First-principles data

KYHfTiO6 in F-43m was studied in r2SCAN, where its conventional cell volume equals 501.2 Å³, its number of atoms in the cell equals 40 and its volume per atom equals 12.53 Å³.

Within r2SCAN, Pd4Cu3Zn in I4/mmm is found to have a conventional cell volume of 213.8 Å³, a number of atoms in the cell of 16 and a volume per atom of 13.36 Å³.

NiCoB2 in P21/m was studied in PBE, where its conventional cell volume equals 63.45 Å³ and its number of atoms in the cell equals 8.

ScInO3 in R3c was studied in PBEsol, where its conventional cell volume (hexagonal axes, Z = 6) equals 363.9 Å³ and its volume per atom equals 12.13 Å³.

CaLaPd5As2 in P4/mmm was studied in r2SCAN, where its conventional cell volume (9 atoms) equals 166.4 Å³ and its volume per atom equals 18.49 Å³.

Within PET-MAD-S 1.6 (machine-learned potential), Cd3SeTe2 in P-3m1 is found to have a conventional cell volume (Z = 1) of 158.4 Å³ and a volume per atom of 26.40 Å³.

Within PBEsol, SrPb3S4 in Pm-3m is found to have a conventional cell volume of 207.3 Å³, a number of atoms in the cell of 8 and a volume per atom of 25.91 Å³.

YSc2In3Te6 in C2/m was studied in PET-OMAD-S (machine-learned potential), where its conventional cell volume (Z = 2) equals 721.7 Å³ and its volume per atom equals 30.07 Å³.

Within PBE, copper dichloride in C2/m is found to have a conventional cell volume of 168.1 Å³ and a number of atoms in the cell of 6.

Within r2SCAN, CuAgF2 in Pmma is found to have a conventional cell volume (8 atoms) of 99.78 Å³.

NiCu in P-6m2 was studied in PBE, where its conventional cell volume equals 23.03 Å³ and its number of formula units Z equals 1.

CaRuAl2 in P4/mmm was studied in HSE12+SOC, where its conventional cell volume equals 72.08 Å³ and its number of atoms in the cell equals 4.

KIn2ClBr2 in I4/mmm was studied in PET-MAD-S 1.6 (machine-learned potential), where its conventional cell volume equals 417.9 Å³ and its number of formula units Z equals 2.

Within r2SCAN, RuGa2 in Fddd is found to have a conventional cell volume (Z = 8) of 335.9 Å³.

Sr5Ir4As4Br2F4 in I4/mmm was studied in r2SCAN+rVV10, where its conventional cell volume (38 atoms) equals 740.2 Å³.

Within PBEsol, BeSc2P2S in P-6m2 is found to have a conventional cell volume (Z = 1) of 123.7 Å³.